| Formula | Space group | Method | Formation energy from the elements [eV atom⁻¹] |
|---|---|---|---|
| Zr$_{2}$HfC | C2/c, #15 | PBEsol | -0.44 |
| TlAuHfO5 | P4212 | r2SCAN | -1.62 |
| Ag$_{5}$Sr$_{6}$ | Immm, #71 | r2SCAN | -0.20 |
| Pu$_{2}$O$_{2}$Se | P$\bar{3}$m1, #164 | r2SCAN | -3.05 |